First-principles data

When CuAlP₂S₆ (space group P2₁/c) is calculated with r2SCAN+D4, the unit cell volume is 799.6 Å³ and the number of formula units Z is 4.